Computed values

1. Li2HPO4 (P21): r²SCAN volume 10.5 Å³/atom
2. orthorhombic TiNbCN (Pmm2): TPSS (remark: doubtful: it includes the strain energy of another functional's geometry) energy of formation -0.77 eV/atom